NdZn3 (Pnma) was studied in r2SCAN, where its λ equals 0.67, its percentage of the electron-phonon coupling constant λ from the three lowest branches equals 19 %, its T_c (superconducting, no 4f moments) equals 2.5 K, its T_c (anisotropic gap, no 4f moments) equals 2.5 K, its McMillan estimate of T_c with the 4f electrons treated as non-magnetic equals 2.7 K and its critical temperature T_c from the Allen–Dynes formula with the 4f electrons treated as nonmagnetic equals 2.8 K.